La7Rh5 (C2/m) was studied in PBEsol with the coupling to phonons, where its linear specific heat coefficient equals 26.18 mJ/(mol K²).